DFT results

We ran r2SCAN on Li2TaNbO6 (R3, #146) and found that its unit cell volume (hexagonal axes) is 316.1 Å³ and its number of atoms in the cell is 30.
When CoB (Cmcm, #63) is calculated with MACE-MPA-0 (machine-learned potential), the unit cell volume is 62.97 Å³, the number of atoms in the cell is 8 and the volume per atom is 7.872 Å³.
When bcc Ti is calculated with LDA, the unit cell volume is 31.76 Å³ and the number of atoms in the cell is 2.
We ran MACE-MPA-0 (machine-learned potential) on YInO3 (Pnma, #62) and found that its unit cell volume (Z = 4) is 268.2 Å³.
We ran r2SCAN on Ag3PdNi (P2/m, #10) (remark: doubtful) and found that its unit cell volume (10 atoms) is 154.8 Å³ and its volume per atom is 15.48 Å³.
We ran HSE06 on Ba3ZnO4 (R-3c, #167) and found that its unit cell volume (hexagonal axes) is 893.3 Å³, its number of atoms in the cell is 48 and its volume per atom is 18.61 Å³.
We ran LDA on SnTeSe (Pmn21) and found that its unit cell volume (Z = 2) is 175.0 Å³.
We ran r²SCAN+U on La4Cu3MoO12 (P2_1/m, #11) and found that its unit cell volume is 597.6 Å³ and its number of formula units Z is 2.
We ran PBEsol on Ge7Si3 (R3m) and found that its unit cell volume (hexagonal axes) is 655.8 Å³, its number of atoms in the cell is 30 and its volume per atom is 21.86 Å³.
We ran r2SCAN on CdAl2SeS3 (R-3m, #166) and found that its unit cell volume (hexagonal axes) is 852.2 Å³, its number of formula units Z is 6 and its volume per atom is 20.29 Å³.
We ran MACE-MPA-0 (machine-learned potential) on CoSb6Te2 (P-62m) and found that its unit cell volume (9 atoms) is 244.8 Å³.
We ran PBEsol on AlB2-type CaSi2 (P6/mmm) and found that its unit cell volume is 59.75 Å³, its number of atoms in the cell is 3 and its volume per atom is 19.92 Å³.
When chalcopyrite AgGaS2 (I-42d, #122) is calculated with PET-OMAD-S (machine-learned potential), the unit cell volume (Z = 4) is 335.4 Å³.
When CdHg2Zn2Se5 (R3m, #160) is calculated with LDA, the unit cell volume (hexagonal axes) is 778.0 Å³ and the number of atoms in the cell is 30.
We ran r2SCAN on Y2W2O7 (R3m, #160) and found that its unit cell volume (hexagonal axes) is 807.2 Å³ and its number of formula units Z is 6.
When Hf3SSeTe4 (P3m1, #156) is calculated with rev-vdW-DF2, the unit cell volume (Z = 1) is 249.3 Å³ and the volume per atom is 27.70 Å³.